Computed values

| Formula | Space group | System | Functional | Remark | Result |
|---|---|---|---|---|---|
| Hf2 S2 Se4 V1 | No. 8 | - | rev-vdW-DF2 | - | formation energy -1.2 eV/atom |
| CuAlBr4 | P-42c | Ti on Al's site, in equilibrium with the phases into which the crystal would decompose | r2SCAN+rVV10 with HSE06 band edges | - | formation energy with Fermi level at valence band top (charge +1) -0.40 eV; formation energy with Fermi level at valence band top (charge 0) 0.91 eV; formation energy with Fermi level at valence band top (charge -1) 3.87 eV |
| Al(110) (Fm-3m)/SrAl4O7(001) (C2/c) junction | - | - | r2SCAN+rVV10 | this method failed a lab check: work of separation | work of separation 1.12 J/m² |
| Ga40O60 glass (at.%) | - | S_{Ga} center, mean over sites | HSE06 hybrid DFT | this method missed its lab check; a learned potential made the glass | vertical level above valence band (charge +2 to +1) 3.30 eV; vertical level below conduction band (charge +2 to +1) 0.45 eV; vertical level above valence band (charge 0 to +1) 1.14 eV; vertical level below conduction band (charge 0 to +1) 2.61 eV |
| Al1 C2 Nb3 | No. 194 | - | rev-vdW-DF2 | - | volume 13 Å³/atom |
| In2 S2 Se1 | No. 71 | on the lattice of Sc2S2Se | GGA-PBEsol | - | lowest optical phonon at the zone centre (negative if imaginary) -58.22 cm⁻¹ |
| As4 Ba1 Ca6 O17 | No. 166 | - | r2SCAN+SOC | - | valence spin splitting 0.00 meV; valence spin splitting coefficient α 0.00 eV Å; conduction spin splitting 0.00 meV; conduction spin splitting coefficient α 0.00 eV Å |
| Ba3 Zn8 | No. 71 | - | r2SCAN meta-GGA | - | reflectance (450 nm) 52 %; reflectance (550 nm) 68 %; reflectance (633 nm) 68 %; reflectance (650 nm) 69 % |